Formula & Space group & System & Method & Remark & Result \\
\hline
KAsP$_2$O$_7$ & P2$_1$/c & - & r2SCAN meta-GGA & - & E$_f$ -2.11 eV/atom \\
Na$_2$MgGaF$_7$ & Imma & - & r²SCAN shifted to the HSE06 gap & - & static refractive index n(0) 1.37; ion-clamped dielectric constant 1.88; index of refraction at 589 nm 1.38; zero-frequency electronic birefringence Δn(0) 0.005; refractive-index anisotropy at 589 nm 0.005; Abbe number V$_d$ 110 \\
K$_2$BaBe$_2$F$_8$ & R-3m & - & r2SCAN meta-GGA & - & K 3p orbital occupancy per atom 6.0; DOS-weighted average of E − E$_{VBM}$ over occupied K 3p states -9.10 eV; Ba 5p orbital occupancy per atom 5.9; DOS-weighted average of E − E$_{VBM}$ over occupied Ba 5p states -8.18 eV; F 2p orbital occupancy per atom 5.7; DOS-weighted average of E − E$_{VBM}$ over occupied F 2p states -1.14 eV \\
orthorhombic TiGe$_2$(111)/cubic HfO$_2$(110) stack & - & - & r²SCAN+rVV10 & this method failed a lab check: work of separation & ideal work of separation 0.78 J/m2 \\
MgAlO(AsO4) & C2/c & - & r2SCAN meta-GGA & - & volume 11.2 A^3/atom \\
Sc$_8$Rh & I4/mmm & - & r2SCAN meta-GGA & - & wavelength of the dip in reflectivity 420 nm; R$_{min}$ at the reflectivity dip 35 % \\
Cu$_3$InTiSe$_4$ & P2$_1$/m & - & r2SCAN meta-GGA & - & effective electron mass at 16° to the a direction 0.81 mₑ; electron effective mass along the b axis 1.1 mₑ; electron effective mass at 16° from c* 2.9 mₑ \\
C$_{18}$H$_{32}$CdN$_6$O$_8$ & C2 & Cl$_\text{O}$ center, Wyckoff 4c, x = 0.07, y = 0.29, z = 0.31 & r²SCAN+rVV10 with HSE06 band edges & - & zero-phonon transition energy for electron capture by the q = +1 defect 3.22 eV; Franck–Condon shift for electron capture at charge +1 1.25 eV; mean phonon energy ħω for electron capture at q = +1 111 meV; classical nonradiative multiphonon (NMP) barrier for electron capture in charge state +1 0.78 eV; peak photon energy emitted if electron capture by the +1 charge state is radiative 1.97 eV; free-to-bound emission linewidth at room temperature (electron capture in charge state +1) 0.89 eV \\
Pu$_2$Ir$_3$Rh$_3$B$_4$ & P6/mmm & - & r2SCAN meta-GGA & - & density of states within about 0.4 eV of the Fermi energy 0.582 states/eV per atom; spin polarization ratio near the Fermi energy 59.25 %; largest on-site spin moment 5.363 Bohr magnetons \\
wurtzite GaN & P63mc & P on N's site next to interstitial N & HSE06 hybrid DFT & P_N–N_i(+3) has rearranged away from the named sites & transition level ε(+/3+) measured from the VBM 1.59 eV; transition level ε(+/3+) measured down from the CBM 1.61 eV \\
MgHfNi$_2$Bi$_2$ & I-42d & - & r²SCAN shifted to the HSE06 gap & - & static refractive index n(0) 5.14; ion-clamped dielectric constant 26.4; index of refraction at 589 nm 4.30; zero-frequency electronic birefringence Δn(0) 0.064; refractive-index anisotropy at 589 nm 0.226; optical absorption edge at 1 μm⁻¹ (direct transitions only) 0.39 eV \\
Ni3Fe2Co & Cm & - & MACE-MPA-0 (machine-learned potential) & without LO-TO splitting & ω$_{max}$(Γ) 239 cm⁻¹ \\